DFT results

Compound & Symmetry & Theory & Remark & Result \\
\hline
CdInGaTe$_4$ & I$\bar{4}$, no. 82 & HSE06 & - & unit cell volume 479.6 Å³; number of formula units Z 2; volume per atom 34.26 Å³ \\
LiZn$_2$AlO$_4$ & I$\bar{4}$2m, no. 121 & MACE-MPA-0 (machine-learned potential) & - & cell volume V (Z = 2) 183.2 Å³ \\
AlBN$_2$ & R3m, no. 160 & SOGGA11 & - & volume of the unit cell (hexagonal axes, 12 atoms) 96.50 Å³; volume per atom 8.042 Å³ \\
Ta$_2$MoCd & Fm$\bar{3}$m, no. 225 & PBE & - & conventional cell volume (16 atoms) 287.1 Å³; volume per atom 17.95 Å³ \\
YBiV$_2$O$_8$ & I$\bar{4}$, no. 82 & PBEsol & - & volume of the unit cell (Z = 2) 290.8 Å³ \\
Cs$_2$Mg$_5$Pb$_3$ & I4/mmm, no. 139 & r2SCAN & - & unit cell volume 654.2 Å³; number of formula units Z 2 \\
EuOBr (europium(III) oxybromide) & P4/nmm, no. 129 & PBEsol & - & unit-cell volume 121.2 Å³; number of formula units Z 2 \\
BaGa$_4$Ge$_3$ & P4/mmm, no. 123 & r2SCAN & - & unit cell volume (8 atoms) 174.7 Å³ \\
CaDy$_3$CrMn$_3$B$_{16}$ & Pm, no. 6 & r2SCAN & - & unit cell volume (Z = 1) 232.8 Å³ \\
Li3CoC4 & Immm & PBEsol & doubtful: two programs disagree under PBEsol & unit-cell volume (Z = 2) 156.3 Å³ \\
SrZn$_2$F$_6$ & C2/m, no. 12 & r2SCAN & - & conventional cell volume (18 atoms) 263.4 Å³ \\
Cu2SnTaTe5 & P2 & r2SCAN+rVV10 & - & unit cell volume 2066 Å³; number of formula units Z 8 \\
Rb$_2$CaCl$_2$I$_2$ & I4/mmm, no. 139 & PBEsol & - & volume of the conventional unit cell 518.7 Å³; number of formula units Z 2; volume per atom 37.05 Å³ \\
Al5P4As & I-4m2 & SevenNet-0 (machine-learned potential) & - & unit cell volume (20 atoms) 425.9 Å³ \\
cubic vanadium(IV) carbide & - & r2SCAN & - & cell volume (8 atoms) 71.20 Å³; volume per atom 8.900 Å³ \\
GeSiO$_4$ & P2$_1$, no. 4 & MACE-MPA-0 (machine-learned potential) & - & unit-cell volume 190.4 Å³; number of atoms in the cell 12 \\
MgSc2Se4 & R-3m & PET-OMAD-S+D3(BJ) (machine-learned potential) & - & cell volume V (hexagonal axes) 535.0 Å³; number of formula units Z 3 \\
Fr$_2$RbSiF$_7$ & Cmmm, no. 65 & r2SCAN & - & conventional cell volume (Z = 4) 842.6 Å³; volume per atom 19.15 Å³ \\
SrIr2Al5 & Immm & r2SCAN & - & cell volume 304.2 Å³; number of atoms in the cell 16 \\
Sc$_2$Pt & Pnma, no. 62 & r2SCAN & - & cell volume (12 atoms) 244.0 Å³ \\
Li$_5$Cu$_4$P$_6$ & Immm, no. 71 & r2SCAN & - & unit cell volume (Z = 2) 421.8 Å³; volume per atom 14.06 Å³ \\
Ga$_3$Al$_2$Sb$_2$As$_3$ & R3m, no. 160 & LDA & - & cell volume (hexagonal axes) 739.4 Å³; number of formula units Z 3 \\
Zr$_2$NiGe$_2$ & C2/m, no. 12 & r2SCAN & - & unit-cell volume 337.2 Å³; number of formula units Z 4; volume per atom 16.86 Å³ \\
TiTaMo$_5$ & Fmm2, no. 42 & BEEF-vdW & - & unit cell volume (28 atoms) 454.4 Å³ \\
Sc$_2$CO & R$\bar{3}$m, no. 166 & SevenNet-l3i5 (machine-learned potential) & - & conventional cell volume (hexagonal axes, Z = 3) 145.7 Å³ \\
CuGa & P6$_3$/mmc, no. 194 & r2SCAN+rVV10 & - & conventional cell volume 53.48 Å³; number of atoms in the cell 4; volume per atom 13.37 Å³ \\
HfPtS4 & P2/m & PBE+D3(BJ) & - & conventional cell volume (Z = 1) 118.5 Å³ \\
Ba$_2$Au$_3$In$_4$Bi & P$\bar{4}$m2, no. 115 & r2SCAN & - & volume of the conventional unit cell (Z = 1) 278.2 Å³ \\
Mg$_4$S$_2$SeTe & P3m1, no. 156 & r2SCAN & - & volume of the conventional unit cell (8 atoms) 208.0 Å³; volume per atom 26.00 Å³ \\
AgGa$_2$PTe$_2$ & I$\bar{4}$m2, no. 119 & PBE0+SOC & - & unit cell volume (Z = 2) 323.0 Å³ \\
CsCa$_2$BiO$_5$ & Immm, no. 71 & PBEsol & - & volume of the unit cell 287.3 Å³; number of atoms in the cell 18 \\
Ga$_2$SbBi & P$\bar{4}$m2, no. 115 & LDA & - & volume of the unit cell (Z = 1) 116.1 Å³ \\